Computed values

| Compound | Symmetry | Functional | E_g (r2SCAN, 300 K) [eV] |
|---|---|---|---|
| SnBeP₂ | I4̄2d, no. 122 | r2SCAN | 1.09 |